Compound & Space group & Functional & Result \\
\hline
Mg$_6$GaBi & Amm2 & r2SCAN & main component V$_{zz}$ of the EFG tensor at Ga 7.04 ×10²¹ V/m²; EFG asymmetry parameter η at the Ga site 0.12; modulus of the gallium nuclear quadrupole coupling e²Qq/h 29.1 MHz; highest nuclear quadrupole resonance frequency of gallium 14.6 MHz; main component V$_{zz}$ of the EFG tensor at Bi -8.06 ×10²¹ V/m²; EFG asymmetry parameter η at the Bi site 0.80 \\
Sc(OH)I$_2$·5H$_2$O & P$\bar{1}$ & r2SCAN+rVV10 & main component V$_{zz}$ of the EFG tensor at Sc 3.12 ×10²¹ V/m²; EFG asymmetry parameter η at the Sc site 0.30; modulus of the scandium nuclear quadrupole coupling e²Qq/h 16.6 MHz; highest nuclear quadrupole resonance frequency of scandium 3.52 MHz \\